Computed values

Calculations on Al₃Ti₂ (space group P4/m) with r2SCAN with the coupling to phonons yield a Sommerfeld constant from r2SCAN with any spin-orbit coupling correction included of 9.21 mJ/(mol K²).